Calculations on Ba4OS3 [P-43m, no. 215] with DFT-r2SCAN yield a cell volume V of 304.3 Å³, a number of formula units Z of 1 and a volume per atom of 38.03 Å³.